PET-MAD-S 1.6 (machine-learned potential) gives SiGe (P63mc) a conventional cell volume of 171.3 Å³ and a number of formula units Z of 4.

HSE06+D3(BJ) predicts that monoclinic S2Se4Ti2W (Cm, no. 8) has a conventional cell volume (18 atoms) of 341.5 Å³.

PBEsol predicts that monoclinic MgPtZn (Pm, no. 6) has a conventional cell volume (Z = 2) of 90.77 Å³.

vdW-DF-cx predicts that Cs3AuC4N4 (R3c) has a conventional cell volume (hexagonal axes) of 1694 Å³, a number of atoms in the cell of 72 and a volume per atom of 23.53 Å³.

OFR2 gives cubic GaOSr3 (Pm-3m, no. 221) a conventional cell volume (Z = 1) of 131.4 Å³.

r2SCAN gives tetragonal Ag2HgSe4Si (I-4, no. 82) a conventional cell volume (Z = 2) of 414.4 Å³.

r2SCAN-L predicts that orthorhombic GaSc (Pnma, no. 62) has a conventional cell volume of 157.4 Å³ and a number of formula units Z of 4.

r2SCAN predicts that orthorhombic BaGe2Ir2 (Fddd, no. 70) has a conventional cell volume of 868.0 Å³ and a number of atoms in the cell of 40.

PBE+D3(BJ) predicts that rhombohedral BrClNi (R3m, no. 160) has a conventional cell volume (hexagonal axes, Z = 3) of 192.0 Å³.

SevenNet-0 (machine-learned potential) gives rock salt cadmium sulfide a conventional cell volume of 166.9 Å³, a number of formula units Z of 4 and a volume per atom of 20.87 Å³.

r2SCAN gives orthorhombic AlCa2InS5 (Cmc2_1, no. 36) a conventional cell volume of 777.6 Å³ and a number of formula units Z of 4.

EAM (force field) gives monoclinic Cu4Ni (C2/m, no. 12) a conventional cell volume of 117.2 Å³, a number of atoms in the cell of 10 and a volume per atom of 11.72 Å³.

r2SCAN gives pyrite-type PdS2 (Pa-3) a conventional cell volume of 208.2 Å³ and a number of formula units Z of 4.

r2SCAN+rVV10 predicts that BiAl3O6 (P-31m) has a conventional cell volume of 114.8 Å³ and a number of atoms in the cell of 10.

r2SCAN predicts that monoclinic Ti2V6Zr (C2/m, no. 12) (remark: doubtful: the cell may not be fully relaxed) has a conventional cell volume of 272.2 Å³ and a number of formula units Z of 2.

r2SCAN+U predicts that monoclinic NiO6SeZn2 (C2/c, no. 15) has a conventional cell volume of 420.8 Å³ and a number of atoms in the cell of 40.

AM05 gives trigonal CoNi5O6 (P-3m1, no. 164) a conventional cell volume of 104.9 Å³ and a number of atoms in the cell of 12.

PET-OMat-S (machine-learned potential) gives cubic Al2AuCo (Fm-3m, no. 225) a conventional cell volume of 225.0 Å³, a number of formula units Z of 4 and a volume per atom of 14.06 Å³.

r2SCAN predicts that CsSiON (Pca21) has a conventional cell volume of 280.8 Å³ and a number of atoms in the cell of 16.

HSE06 gives monoclinic AuI2Tl (C2/m, no. 12) a conventional cell volume (24 atoms) of 1153 Å³.

r2SCAN+rVV10 predicts that Hg2SBrCl (C2/m) has a conventional cell volume of 563.0 Å³ and a number of atoms in the cell of 20.

PBE+D3(BJ) gives orthorhombic AgAuPb8 (C222, no. 21) a conventional cell volume (Z = 2) of 579.7 Å³.

BEEF-vdW predicts that hexagonal Cu5Ta (P-62m, no. 189) has a conventional cell volume (Z = 1) of 79.86 Å³.

PET-OMat-S (machine-learned potential) predicts that WP (F-43m) has a conventional cell volume of 160.2 Å³ and a number of formula units Z of 4.

PET-OMat-S (machine-learned potential) gives tetragonal BiKMg (P4/nmm, no. 129) a conventional cell volume (6 atoms) of 208.6 Å³.

r2SCAN predicts that AuGaTe2 (I-42d) has a conventional cell volume of 480.5 Å³ and a number of atoms in the cell of 16.

PBEsol gives orthorhombic CaO3V (Pnma, no. 62) a conventional cell volume (Z = 4) of 208.9 Å³.

r2SCAN+U predicts that monoclinic lithium titanium pyrophosphate (P2_1, no. 4) has a conventional cell volume (Z = 2) of 268.4 Å³.

r2SCAN gives trigonal GdLiTe2 (P3m1, no. 156) a conventional cell volume of 129.0 Å³, a number of formula units Z of 1 and a volume per atom of 32.26 Å³.

PBEsol gives FeRuPt2 (P4/mmm) a conventional cell volume of 55.31 Å³, a number of formula units Z of 1 and a volume per atom of 13.83 Å³.

r2SCAN+rVV10 predicts that ScBi3As4 (P4/mmm) has a conventional cell volume (Z = 1) of 190.9 Å³.

SevenNet-l3i5 (machine-learned potential) gives hexagonal Ge2IrPd2Ru (P-6m2, no. 187) a conventional cell volume (Z = 1) of 88.54 Å³ and a volume per atom of 14.76 Å³.